At the DFT (r2SCAN) level, CuGa3Ti2 in Cm, #8 shows an intraband plasma frequency of 2.52 eV, a vF,rms of 3.32 ×10⁵ m/s, a ρ·λ of 27.4 ×10⁻¹⁶ Ω m², a lowest plasma frequency ωp of 1.87 eV, a plasma frequency along the direction where it is highest of 3.46 eV and a product of bulk resistivity and mean free path (ρ0λ) along the optimal axis of 15.5 ×10⁻¹⁶ Ω m².

According to DFT (r2SCAN), FH5K2Si in I4mm, #107 has a principal component of the electric field gradient at the potassium site of -1.17 ×10²¹ V/m², an EFG asymmetry (K) of 0.35, a magnitude of CQ(K) of 1.70 MHz, a frequency of the uppermost K NQR line of 0.869 MHz, a principal component of the electric field gradient at the silicon site of 3.36 ×10²¹ V/m² and an EFG asymmetry (Si) of 0.00.

According to PBEsol + SOC, CaSnZn in P6_3mc, #186 has an electron-phonon coupling parameter λep of 0.11, a Σλ_ν/λ for the three lowest phonon branches (ν = 1–3) of 26 %, a Tc of 0.00 K, a superconducting critical temperature Tc (anisotropic calculation) of 0.00 K, an electronic specific heat coefficient γ including electron-phonon enhancement of 0.93 mJ/(K² mol of formula units) and a DOS at EF summed over both spin channels of 0.12 per eV per atom.

According to DFT (r2SCAN), LaYO3 (lanthanum yttrium oxide) in Imma, #74 has a shear modulus μ of 59.9 GPa, a modulus of elasticity in tension of 157 GPa, a negative ratio of transverse to axial strain of 0.31, a ρ_calc of 5.92 g/cm³, a modulus of hydrostatic compression of 132 GPa and a universal elastic anisotropy index of 0.26.

At the r2SCAN with HSE06 band edges level, Cl on O's site in K4SnO4 in P-1 (site 2i at 0.13 0.66 0.58) shows a no. of unpaired electrons for defect charge +1 of 0.00, a no. of unpaired electrons for defect charge 0 of 1 and a no. of unpaired electrons for defect charge -1 of 0.00.

At the DFT (r2SCAN) level, Sm2OSeF2 in P63/m (at 300 K) shows a median velocity of phonons carrying heat along the best-conducting direction of 1.6 km/s and a τ_median of heat carriers along the axis of largest κ of 8.6 ps.

According to r2SCAN+U shifted to the HSE06 gap, Fe2O8PaV in I-4m2, #119 has an ordinary index no at 589 nm (E ⊥ c) of 2.92 and an index of refraction for c-polarized light (589 nm) of 2.73.

According to DD-RSH-CAM, Bi substituting for Sr in tetragonal SrTiO3 in I4/mcm (1 in 8) (remark: doubtful) has a net spin magnetization integrated over the cell of 0.500 μ_B and a maximum site-projected spin moment of 0.068 μ_B.

At the r2SCAN shifted to the HSE06 gap level, AgHfGeO5 in C2/c shows a calculated blueshift of the absorption onset from the bandgap of 0.12 eV, a direct optical absorption onset E_onset at 10 μm⁻¹ of 2.26 eV, a 589 nm absorption coefficient due to k-conserving transitions of 0.00 per μm and an ideal solar cell efficiency η (thickness L = 0.5 μm, direct absorption) of 13.5 %.

According to DFT (r2SCAN), MgTi2Rh3 in P4/mmm has a second-order elastic constant C11 of 236 GPa, a second-order elastic constant C12 of 151 GPa, a second-order elastic constant C13 of 108 GPa, a second-order elastic constant C33 of 238 GPa, a second-order elastic constant C44 of 69.3 GPa and a second-order elastic constant C66 of 82.9 GPa.

According to r2SCAN+rVV10, Br6K2Po in P2_1/c, #14 has a calculated band-gap energy of 2.95 eV.

At the DFT (r2SCAN) level, ordered Hf0.5Ti0.5Fe in P4/mmm, #123 (remark: metallic, and in good metals electrons carry most of the heat) shows a bulk/shear modulus ratio of 1.81, a vl of 5.75 km/s, a S-wave velocity VS of 3.25 km/s, an average elastic wave velocity vm of 3.61 km/s, a Debye temperature θD of 446 K and an amorphous limit of the lattice thermal conductivity of 1.2 W/(m·K).

According to HSE06 + SOC, holes in AgGaTeSe in I212121 has a thermopower at 900 K for a doping level of 1e+18 cm⁻³ of 639 μV/K, a thermopower at 900 K for a doping level of 1e+19 cm⁻³ of 443 μV/K, a thermopower at 900 K for a doping level of 1e+20 cm⁻³ of 257 μV/K and a thermopower at 900 K for a doping level of 1e+21 cm⁻³ of 111 μV/K.

At the DFT (r2SCAN) level, a dilute Br impurity in AlC3Zr4 in P6_3/mmc, #194 shows a heat of solution of bromine on the carbon sublattice of 1.24 eV, an E_sol(Br_C) at the solubility limit of 3.50 eV and a misfit volume of substitutional bromine on the carbon sublattice of 11.2 Å^3.

At the HSEsol level, Cd2InMg6Se9 in P1, #1 shows a calculated band-gap energy of 1.07 eV.

According to DFT (r2SCAN), Fe3RhTa2 in P6_3/mmc, #194 has a width of the photon-energy range with hyperbolic dispersion of 0.00 eV and an absorptive part ε2 of the interband dielectric function averaged from 800 to 2500 nm of 64.

According to DFT (r2SCAN), ordered RhSn0.75Ge0.25 in Pm, #6 has an intraband plasma frequency of 4.89 eV, a vF,rms of 6.51 ×10⁵ m/s, a ρ·λ of 14.2 ×10⁻¹⁶ Ω m², a lowest plasma frequency ωp of 2.72 eV, a plasma frequency along the direction where it is highest of 6.12 eV and a product of bulk resistivity and mean free path (ρ0λ) along the optimal axis of 9.12 ×10⁻¹⁶ Ω m².

According to DFT (r2SCAN), F7GeSc in P2_1/m, #11 has a ΔHf of -3.34 eV per atom.

According to DFT (r2SCAN), crystalline Ag3Cd/HfO2, with 4.5 interfacial O atoms per nm² (remark: a learned potential made the glass; this method failed its lab check) has an effective work function of 5.393 eV.

According to r2SCAN with HSE06 band edges, F on the O site (FO) in FNa5Nd4O16Si4 in I-4, #82 (8g position, fractional coordinates 0.2, 0.77, 0.05, growth environment where the defect forms most readily) has a defect formation energy at the valence band maximum (q = +1) of -3.21 eV, a defect formation energy at the valence band maximum (q = 0) of 2.03 eV and a defect formation energy at the valence band maximum (q = -1) of 6.95 eV.

According to DFT (r2SCAN), Hf3Zn2 in P4/mmm, #123 has an absorptive part ε2 of the interband dielectric function averaged from 800 to 2500 nm of 33.

According to DFT (r2SCAN), IIrNaO6 in P312, #149 has a hull distance of 58 meV atom⁻¹, a cohesive energy (E_coh) of 3.74 eV per atom, a ρ_calc of 6.14 g/cm³ and a formation energy with SOC of -0.794 eV per atom.

According to DFT (LDA), Pb6S2Se3 in C2/m, #12 (remark: doubtful: it includes the strain energy of another functional's geometry) has a ΔHf of -0.38 eV per atom.

At the hybrid DFT (HSE06) level, Ag2BaSe4Sn in Ama2, #40 shows a calculated band-gap energy of 1.58 eV. In experiments on Ag2BaSe4Sn (orthorhombic, I222), the band gap is 1.42 eV.